Within HSE06+SOC, the AlAs–GaAsSb (25% Sb) heterointerface, strained to GaAs (001) is found to have a CBO (second layer relative to the first layer) of -0.049 eV, a VBO (first layer relative to the second layer) of -0.981 eV, a calculated band gap Eg of the first layer of 1.971 eV and a calculated band gap Eg of the second layer of 0.941 eV.

the lithium scandium chloride Li2ScCl5 in Cmcm, orthorhombic was studied in DFT (r2SCAN), where its E_hull equals 56 meV atom⁻¹, its cohesive energy per atom equals 3.91 eV atom⁻¹ and its calculated density equals 2.07 g/cm3.